[TM] hexagonal Hf2Si [P-62m]: unit cell volume = 166.7 Å³, number of atoms in the cell = 9
[DFT-LDA] Ge3Si [Pmma]: unit cell volume = 169.5 Å³, number of formula units Z = 2, volume per atom = 21.19 Å³
[DFT (PBEsol)] cubic CaY2O4 [Fd-3m]: unit cell volume (56 atoms) = 868.6 Å³
[r2SCAN meta-GGA] Y2TaPt4Si3 [P-4m2]: unit cell volume = 179.0 Å³, number of formula units Z = 1, volume per atom = 17.90 Å³
[DFT (PBEsol)] Cd3Hg4SSe6 [Cm]: unit cell volume (28 atoms) = 788.4 Å³
[DFT (PBEsol)] tetragonal TiMoVO6 [P42nm]: unit cell volume = 184.4 Å³, number of formula units Z = 2, volume per atom = 10.24 Å³
[r2SCAN meta-GGA] triclinic CaAl2Si6O16 [P1]: unit cell volume (25 atoms) = 331.5 Å³
[r2SCAN+D4] K2NaH2F [Cmcm]: unit cell volume (24 atoms) = 436.0 Å³
[DFT (PBEsol)] CdSb [Pbca]: unit cell volume (Z = 8) = 454.7 Å³
[DFT (PBEsol)] Ti3Zr [Pmm2]: unit cell volume = 72.83 Å³, number of formula units Z = 1, volume per atom = 18.21 Å³
[r2SCAN meta-GGA] hexagonal LaMn6Ge6 [P6/mmm]: unit cell volume (13 atoms) = 197.2 Å³
[vdW-DF2] trigonal Cs3Sb2Cl9 [P321]: unit cell volume (Z = 1) = 491.1 Å³, volume per atom = 35.08 Å³
[r2SCAN+rVV10] monoclinic CsCu2ICl2 [P21/m]: unit cell volume = 330.0 Å³, number of atoms in the cell = 12
[r2SCAN meta-GGA] Cd2ZnPSCl [Cc]: unit cell volume = 600.5 Å³, number of formula units Z = 4, volume per atom = 25.02 Å³
[DFT-LDA] rhombohedral ordered Mg0.5Zn0.5O [R-3m]: unit cell volume (hexagonal axes, 12 atoms) = 109.9 Å³
[r2SCAN meta-GGA] hexagonal Hf6PdTe2 [P-62m]: unit cell volume (9 atoms) = 189.5 Å³